Simulation summary

Nd-Mg compound NdMg3 (space group Fm-3m, No. 225)
functional: r2SCAN
ρ: 3.57 g/cc
formation energy ΔE_cp relative to the most competing phases: -35 meV/atom
electronic DOS g(E_F): 0.48 per eV per atom

pentalithium aluminate (space group P222_1, No. 17)
functional: r2SCAN
ρ: 2.35 g/cc
formation energy ΔE_cp relative to the most competing phases: 69 meV/atom
cohesive energy of the solid: 4.61 eV atom⁻¹
measured: Li5AlO4 (phase not stated): density = 2.22 g/cm³

zinc nickel oxide (ZnNi2O3) (space group P-3m1, No. 164)
functional: r2SCAN+U
ρ: 6.84 g/cc
formation energy ΔE_cp relative to the most competing phases: 41 meV/atom

Ca7Ir3 (space group Im-3m)
functional: r2SCAN
ρ: 5.35 g/cc
cohesive energy of the solid: 3.88 eV atom⁻¹
electronic DOS g(E_F): 0.56 per eV per atom

ordered K0.5Li0.5MnP (space group P4/nmm, No. 129)
functional: r2SCAN
ρ: 3.09 g/cc
formation energy ΔE_cp relative to the most competing phases: 4 meV/atom
cohesive energy of the solid: 3.34 eV atom⁻¹

PbBr2Cl2 (space group C2/m, No. 12)
functional: r2SCAN+rVV10
ρ: 4.79 g/cc
formation energy ΔE_cp relative to the most competing phases: 58 meV/atom
cohesive energy of the solid: 2.56 eV atom⁻¹

Zr-Sn compound Zr7Sn (space group P-6m2, No. 187)
functional: r2SCAN
ρ: 6.86 g/cc
formation energy ΔE_cp relative to the most competing phases: 64 meV/atom
cohesive energy of the solid: 5.53 eV atom⁻¹
electronic DOS g(E_F): 0.90 per eV per atom

layered lithium cobalt dioxide (space group R-3m, No. 166)
functional: r2SCAN+U
ρ: 5.10 g/cc
formation energy ΔE_cp relative to the most competing phases: -58 meV/atom
measured: density = 5.1 g/cm³ (α-NaFeO2 type, theoretical (X-ray) density)

cesium silver chloride (CsAgCl3) (space group I4/mcm, No. 140)
functional: r2SCAN
ρ: 4.15 g/cc
cohesive energy of the solid: 2.83 eV atom⁻¹
electronic DOS g(E_F): 0.20 per eV per atom

CsRb2BiV2O8 (space group P-3m1, No. 164)
functional: r2SCAN
ρ: 4.78 g/cc
formation energy ΔE_cp relative to the most competing phases: -8 meV/atom
cohesive energy of the solid: 4.91 eV atom⁻¹

Rb2TiO3 (space group C2/m), no spin
functional: r2SCAN+U
ρ: 3.63 g/cc

hexagonal lanthanum sesquioxide (space group P-3m1, No. 164), no spin
functional: PBE
ρ: 6.50 g/cc
cohesive energy of the solid: 6.96 eV atom⁻¹
measured: La2O3 (P-3m1): density = 6.51 g/cm³ (theoretical full density), cohesive energy = 7.04 eV per atom

silver lanthanum lutetium sulfide (Ag2LaLuS4) (space group P2_1, No. 4)
functional: r2SCAN
ρ: 5.66 g/cc
cohesive energy of the solid: 4.76 eV atom⁻¹

CdGe2I6 (space group P-31m)
functional: r2SCAN+D4
ρ: 5.16 g/cc
formation energy ΔE_cp relative to the most competing phases: 4 meV/atom

Ba3Nb6Si4O26 (space group P-62m, No. 189)
functional: r2SCAN
ρ: 4.55 g/cc
formation energy ΔE_cp relative to the most competing phases: -14 meV/atom
cohesive energy of the solid: 6.62 eV atom⁻¹

rubidium copper tungsten sulfide (RbCuWS4) (space group I-4, No. 82)
functional: r2SCAN+rVV10
ρ: 4.40 g/cc
cohesive energy of the solid: 4.53 eV atom⁻¹